First-principles data

At the r²SCAN level, the oxygen 1s core state in hexagonal lanthanum sesquioxide (P-3m1) (reference: IrO2, in space group 136) shows an electron binding energy with the valence band edge E<sub>v</sub> taken as zero of 527.22 eV, a core-level shift (CLS) of -2.78 eV, an initial-state term of the binding energy shift ΔE<sub>B</sub> of -3.99 eV and a screening correction to the initial-state core-level shift of 1.21 eV.

At the r2SCAN+rVV10 level, triclinic ZnIn<sub>2</sub>Se<sub>3</sub>S (P1) (at 600 K) shows a lattice component of thermal conductivity (κ<sub>l</sub>) of 2.5 W/(m·K), a κ<sub>L</sub> (isotopically pure) of 2.5 W/(m·K), a lattice thermal conductivity at a grain size of 100 nm of 1.7 W/(m·K), a phonon thermal diffusivity of 1.6 mm²/s, a C<sub>V</sub> per unit volume of 1.57 MJ/(m³ K) and a heat-capacity-weighted anharmonic phonon linewidth as a percentage of frequency of 2.9.

At the r²SCAN level, trigonal ScCrTe<sub>2</sub> (P-3m1) shows a largest local moment of 4.03 μB, a spontaneous magnetization of 0.00 T, an absolute value of the spin polarization at E<sub>F</sub> of 0.00 % and a magnetic energy difference ΔE = E<sub>other</sub> − E<sub>FM</sub> (lowest-energy other order) of -4 meV per magnetic atom.

According to r2SCAN+rVV10, C16H11ClN2OS2 (P-1) has an electron density-of-states effective mass of 5.9 m0, a CB effective density of states at 300 K of 3.6e+20 cm^-3, an energy of the next conduction band above the lowest one of 0.11 eV, a m<sub>h</sub>* of 20 m0, a hole density-of-states effective mass of 12 m0 and a N<sub>v</sub> at 300 K of 1.1e+21 cm^-3.

According to r2SCAN+SOC, p-type transport in trigonal WMo<sub>3</sub>Te<sub>2</sub>Se<sub>6</sub> (P3m1) (remark: The undoped crystal's own electrons and holes change the coefficient by 10 μV/K or more up to 10¹⁸ per cm³ at 600 K and up to 10²⁰ at 900 K, and the second set's often at heavier doping and lower temperature too. Those values, of which some even have their sign reversed, hang on the gap, and on giving electrons and holes the same relaxation time. r2SCAN usually makes a gap too narrow. HSE06 gives these bands a gap of 0.83 eV) has an absolute Seebeck coefficient S(T = 900 K) at doping level N = 1e+18 cm⁻³ of -106 μV/K, an absolute Seebeck coefficient S(T = 900 K) at doping level N = 1e+19 cm⁻³ of 103 μV/K, an absolute Seebeck coefficient S(T = 900 K) at doping level N = 1e+20 cm⁻³ of 273 μV/K and an absolute Seebeck coefficient S(T = 900 K) at doping level N = 1e+21 cm⁻³ of 105 μV/K.

According to r²SCAN, Y2Ni3Ga (P63/mmc) has an unscreened plasma energy of the conduction electrons of 3.42 eV, a lowest bare plasma energy over all polarisations of 2.65 eV, an energy of the lowest-lying plasmon of 14.20 eV, a plasmonic quality factor −ε<sub>1</sub>/ε<sub>2</sub> at 633 nm of 0.07, an α<sub>s</sub> (opaque sample) of 39 % and a luminous transmittance T<sub>lum</sub> for a 10 nm thin film of 21 %.

At the r²SCAN level, trigonal LaGaSi (P3m1) shows a rigidity modulus of 56.6 GPa, a Young modulus of 135 GPa, a negative ratio of transverse to axial strain of 0.20, a calculated density of 5.78 g/cm³, an inverse volume compressibility of 70.8 GPa and a universal anisotropy factor A<sub>U</sub> of 0.78.

At the r2SCAN+rVV10 level, tetragonal BaCaIr<sub>2</sub>Si<sub>2</sub> (P4mm) shows an unscreened plasma energy of the conduction electrons of 2.89 eV, an energy of the lowest-lying plasmon of 11.85 eV, an α<sub>s</sub> (opaque sample) of 55 %, a luminous transmittance T<sub>lum</sub> for a 10 nm thin film of 37 %, a bandwidth of hyperbolic dispersion of 0.00 eV and an average interband contribution to Im(ε) in the 800–2500 nm range of 18.

According to r²SCAN, the neutral Sr vacancy (next to 5 Ga and 3 Ir) in monoclinic Sr<sub>2</sub>IrGa<sub>2</sub> (C2/m) (30-atom cell) has a mean radial shift ⟨Δr⟩ of the defect's first neighbours (negative if inward) of 0.005 Å and a maximum change in position of a host atom of 0.509 Å.

According to HSE, Ge(PO4)F (Pnma) has a calculated direct gap E<sub>g</sub>^dir of 5.47 eV and a calculated band-gap energy (incl. SOC) of 5.47 eV.

At the r2SCAN+rVV10 level, monoclinic RaPb<sub>2</sub>O<sub>2</sub>Te (P2<sub>1</sub>/m) shows an electron effective mass at 2° from the c axis of 0.38 m0, a m<sub>n</sub>* at 2° to the bc-plane normal of 0.43 m0 and an electron effective mass along b of 1.3 m0.

At the r2SCAN with HSE06 band edges level, interstitial H in Ba2YTaO6 (Fm-3m) (remark: The perfect crystal gains by a distortion that a defect or a carrier set off in another calculation, so it is probably unstable at 0 K, and these numbers are for the undistorted form) shows a transition level ε(1+/1-) measured from the VBM of 3.88 eV and a transition level ε(1+/1-) measured down from the CBM of 1.08 eV.

According to PBEsol+DMFT, cubic Ta<sub>3</sub>CrRu<sub>4</sub> (Im-3m) (on the lattice of V3CrRu4) has a largest persistent d-electron local moment in the paramagnet of 3.181 μB and a largest equal-time local magnetic moment of any d shell of 3.490 μB.

At the r²SCAN level, tetragonal yttrium thiophosphate (YPS<sub>4</sub>) (I4<sub>1</sub>/acd) shows a most intense Raman peak of 433 cm⁻¹, an area percentage of the strongest Raman peak of 36, a scattering efficiency of the strongest Raman line of 1600 ×10⁻⁹ per cm per sr, a combined scattering efficiency of all Raman-active modes of 4300 ×10⁻⁹ per cm per sr and a directionally averaged high-frequency permittivity of 5.47.

At the r2SCAN+rVV10 level, KLiPaSe3 (P21/m) shows an occupied Se 4p band centre relative to the VBM of -2.91 eV.

According to r²SCAN, LaScPtNiZn4 (Amm2) has an E<sub>form</sub> of -0.5 eV/atom.